| compound | symmetry | system | theory | remark | result |
|---|---|---|---|---|---|
| rhombohedral MgTa$_{2}$C | R-3m, #166 | - | PET-OMAD-S (machine-learned potential) | - | Hill shear modulus 78.74 GPa; E$_{Hill}$ 197.6 GPa; elastic tensor component C$_{11}$ 282.8 GPa; elastic tensor component C$_{12}$ 62.63 GPa; elastic tensor component C$_{13}$ 74.83 GPa; elastic tensor component C$_{33}$ 223.9 GPa |
| orthorhombic Sr$_{2}$Pd$_{2}$Ag | Immm, #71 | - | MACE-MPA-0 (machine-learned potential) | - | Hill shear modulus 21.46 GPa; E$_{Hill}$ 56.08 GPa; Poisson's ratio (Voigt–Reuss–Hill average) 0.307; polycrystalline P-wave velocity 3.439 km s⁻¹; isotropic aggregate V$_{S}$ 1.815 km s⁻¹; elastic Debye temperature θ$_{D}$ 205.8 K |
| rhombohedral HfAlS$_{2}$ | R-3m, #166 | in the unit cell of HfInS$_{2}$ | r2SCAN meta-GGA | doubtful: a control may not isolate what it is meant to, or may not be quite as described | Hill shear modulus 17.90 GPa; E$_{Hill}$ 37.59 GPa; elastic tensor component C$_{44}$ 9.34 GPa |
| Rb4SeTe | R-3m | - | MACE-MPA-0+D3(BJ) (machine-learned potential) | - | Hill shear modulus 6.88 GPa; E$_{Hill}$ 17.82 GPa; elastic tensor component C$_{11}$ 28.24 GPa; elastic tensor component C$_{12}$ 12.29 GPa; elastic tensor component C$_{13}$ 9.10 GPa; elastic tensor component C$_{33}$ 17.78 GPa |
| BiSbSeTe2 | P2/m | - | rVV10 | - | Hill shear modulus 19.77 GPa; E$_{Hill}$ 49.80 GPa; Poisson's ratio (Voigt–Reuss–Hill average) 0.260 |
| Hf3Ag2AuZn6 | Immm | - | PET-OMat-S (machine-learned potential) | - | Hill shear modulus 34.72 GPa; E$_{Hill}$ 94.15 GPa; highest Γ-point phonon frequency of the simulation cell 192.1 cm-1; mixing enthalpy with respect to Fm-3m HfAgZn$_{2}$ and Fm-3m HfAuZn$_{2}$ -0.242 meV per atom; Poisson's ratio (Voigt–Reuss–Hill average) 0.356; polycrystalline P-wave velocity 3.745 km s⁻¹ |
| monoclinic Mn$_{2}$Fe$_{2}$PdCo | P2/m, #10 | - | MACE-MPA-0 (machine-learned potential) | - | Hill shear modulus 71.11 GPa; E$_{Hill}$ 168.9 GPa; Poisson's ratio (Voigt–Reuss–Hill average) 0.188; polycrystalline P-wave velocity 4.609 km s⁻¹; isotropic aggregate V$_{S}$ 2.858 km s⁻¹; elastic Debye temperature θ$_{D}$ 406.4 K |
| trigonal SiSe$_{2}$ | P-3m1, #164 | - | rVV10 | - | Hill shear modulus 24.06 GPa; E$_{Hill}$ 60.04 GPa; energy relative to the C2221 phase 8.43 meV per atom; Poisson's ratio (Voigt–Reuss–Hill average) 0.248 |
| orthorhombic Cs$_{2}$AuAs | Cmcm, #63 | - | SevenNet-0 (machine-learned potential) | - | Hill shear modulus 3.91 GPa; E$_{Hill}$ 10.59 GPa; Poisson's ratio (Voigt–Reuss–Hill average) 0.356; polycrystalline P-wave velocity 1.749 km s⁻¹; isotropic aggregate V$_{S}$ 0.828 km s⁻¹; elastic Debye temperature θ$_{D}$ 81.66 K |
| rhombohedral ZnInAsSe | R3m, #160 | - | PET-OMAD-S (machine-learned potential) | - | Hill shear modulus 26.03 GPa; E$_{Hill}$ 67.64 GPa; elastic tensor component C$_{11}$ 97.11 GPa; elastic tensor component C$_{12}$ 38.83 GPa; elastic tensor component C$_{13}$ 31.89 GPa; elastic tensor component C$_{33}$ 106.7 GPa |
| trigonal Rb$_{2}$NaRhI$_{6}$ | P-3m1, #164 | - | PET-MAD-S 1.6 (machine-learned potential) | - | Hill shear modulus 4.05 GPa; E$_{Hill}$ 10.59 GPa; elastic tensor component C$_{11}$ 22.23 GPa; elastic tensor component C$_{12}$ 6.72 GPa; elastic tensor component C$_{13}$ 2.21 GPa; elastic tensor component C$_{33}$ 17.04 GPa |
| trigonal AuPd₂Te₆ | P3̄1c | - | SevenNet-l3i5 (machine-learned potential) | - | Hill shear modulus 16.53 GPa; E$_{Hill}$ 44.53 GPa; highest Γ-point phonon frequency of the simulation cell 156.4 cm-1; total energy with respect to the P-31m configuration with 67% unlike-atom pairs 1.258 meV per atom; Poisson's ratio (Voigt–Reuss–Hill average) 0.347; polycrystalline P-wave velocity 2.901 km s⁻¹ |
| MgZrIrIn | F-43m | - | PET-OMAD-S (machine-learned potential) | - | Hill shear modulus 41.55 GPa; E$_{Hill}$ 113.1 GPa; elastic tensor component C$_{11}$ 152.4 GPa; elastic tensor component C$_{12}$ 127.0 GPa; elastic tensor component C$_{44}$ 86.64 GPa; Poisson's ratio (Voigt–Reuss–Hill average) 0.361 |
| Na2TiF6 | P-62m | - | DFT (PBEsol) | - | Hill shear modulus 27.93 GPa; E$_{Hill}$ 72.83 GPa; elastic tensor component C$_{11}$ 112.1 GPa; elastic tensor component C$_{12}$ 57.60 GPa; elastic tensor component C$_{13}$ 27.21 GPa |
| Cd2HgZn3Te6 | P31m | - | r2SCAN meta-GGA | - | Hill shear modulus 18.17 GPa; E$_{Hill}$ 47.88 GPa; highest Γ-point phonon frequency of the simulation cell 170.7 cm-1; Poisson's ratio (Voigt–Reuss–Hill average) 0.318; polycrystalline P-wave velocity 3.348 km s⁻¹; isotropic aggregate V$_{S}$ 1.731 km s⁻¹ |
| trigonal Pb$_{4}$Cd$_{2}$Se$_{5}$Te | P-3m1, #164 | - | DFT (PBEsol) | - | Hill shear modulus 26.21 GPa; E$_{Hill}$ 68.17 GPa; elastic tensor component C$_{11}$ 88.94 GPa; elastic tensor component C$_{12}$ 37.98 GPa; elastic tensor component C$_{13}$ 44.02 GPa |
| rhombohedral Mg$_{2}$ScAl$_{3}$O$_{8}$ | R-3m, #166 | - | DFT (PBEsol) | - | Hill shear modulus 90.24 GPa; E$_{Hill}$ 231.7 GPa; highest Γ-point phonon frequency of the simulation cell 707.0 cm-1; mixing enthalpy with respect to Fd-3m MgAl$_{2}$O$_{4}$ and Fd-3m MgSc$_{2}$O$_{4}$ 35.71 meV per atom; Poisson's ratio (Voigt–Reuss–Hill average) 0.284; polycrystalline P-wave velocity 9.174 km s⁻¹ |
| orthorhombic Ni$_{2}$Cu$_{3}$ | Immm, #71 | - | EAM (force field) | - | Hill shear modulus 68.12 GPa; E$_{Hill}$ 174.2 GPa; Poisson's ratio (Voigt–Reuss–Hill average) 0.279; polycrystalline P-wave velocity 4.987 km s⁻¹; isotropic aggregate V$_{S}$ 2.762 km s⁻¹; elastic Debye temperature θ$_{D}$ 406.4 K |
| CuAu-I ordered In$_{0.5}$Ga$_{0.5}$As | - | - | r2SCAN meta-GGA | - | Hill shear modulus 36.57 GPa; E$_{Hill}$ 92.29 GPa; elastic tensor component C$_{11}$ 119.8 GPa; elastic tensor component C$_{12}$ 24.94 GPa; elastic tensor component C$_{13}$ 47.93 GPa |
| NbCu2 | I4/mmm | - | PET-OMat-S (machine-learned potential) | - | Hill shear modulus 56.41 GPa; E$_{Hill}$ 150.4 GPa; elastic tensor component C$_{11}$ 241.1 GPa; elastic tensor component C$_{12}$ 114.8 GPa; elastic tensor component C$_{13}$ 119.2 GPa; elastic tensor component C$_{33}$ 177.1 GPa |
| CdHgZnS3 | P21 | - | Stillinger-Weber (force field) | - | Hill shear modulus 28.07 GPa; E$_{Hill}$ 73.99 GPa; Poisson's ratio (Voigt–Reuss–Hill average) 0.318; polycrystalline P-wave velocity 4.305 km s⁻¹; isotropic aggregate V$_{S}$ 2.223 km s⁻¹; elastic Debye temperature θ$_{D}$ 260.1 K |
| orthorhombic VPd$_{2}$ | Cmcm, #63 | - | MACE-MPA-0 (machine-learned potential) | - | Hill shear modulus 54.71 GPa; E$_{Hill}$ 147.1 GPa; Poisson's ratio (Voigt–Reuss–Hill average) 0.344; polycrystalline P-wave velocity 4.825 km s⁻¹; isotropic aggregate V$_{S}$ 2.351 km s⁻¹; elastic Debye temperature θ$_{D}$ 320.6 K |
| tetragonal Sr$_{5}$Ag | P4/mmm, #123 | - | PET-MAD-S 1.6 (machine-learned potential) | - | Hill shear modulus 9.90 GPa; E$_{Hill}$ 24.11 GPa; elastic tensor component C$_{11}$ 33.10 GPa; elastic tensor component C$_{12}$ 0.52 GPa; elastic tensor component C$_{13}$ 8.73 GPa; elastic tensor component C$_{33}$ 25.79 GPa |
| rhombohedral Co$_{3}$Pt$_{2}$Ni$_{3}$ | R-3m, #166 | - | EAM (force field) | - | Hill shear modulus 51.85 GPa; E$_{Hill}$ 144.0 GPa; elastic tensor component C$_{11}$ 339.6 GPa; elastic tensor component C$_{12}$ 172.1 GPa; elastic tensor component C$_{13}$ 136.4 GPa; elastic tensor component C$_{33}$ 377.3 GPa |